Lu2In2GaN5 in R-3m by PBE0 => conventional cell volume (hexagonal axes, Z = 3) 366.9 Å³
Co2NiGe2 in P-6m2, No. 187 by DFT-r2SCAN => conventional cell volume 64.45 Å³, number of atoms in the cell 5
DyAgTe2 in P-42_1m, No. 113 by DFT-HSE06 => conventional cell volume 237.8 Å³, number of atoms in the cell 8
La2LuAlO6 in C2/m, No. 12 by PET-OMat-S (machine-learned potential) => conventional cell volume (Z = 2) 258.1 Å³, volume per atom 12.91 Å³
CoMn in Pm-3m, No. 221 by DFT-r2SCAN => conventional cell volume 23.07 Å³, number of formula units Z 1
HfTi2Ta3N6 in Pmm2 by PET-OMAD-S (machine-learned potential) => conventional cell volume (Z = 1) 123.3 Å³
Cu4Se3S in Pmn2_1, No. 31 by DFT-r2SCAN => conventional cell volume 309.3 Å³, number of formula units Z 2, volume per atom 19.33 Å³
KTaN2 in I-42d by DFT-PBEsol => conventional cell volume (16 atoms) 289.1 Å³